First-principles data

Within r2SCAN+D3(BJ), A-type Y₂O₃ is found to have a unit cell volume of 67.01 Å³, a number of formula units Z of 1 and a volume per atom of 13.40 Å³.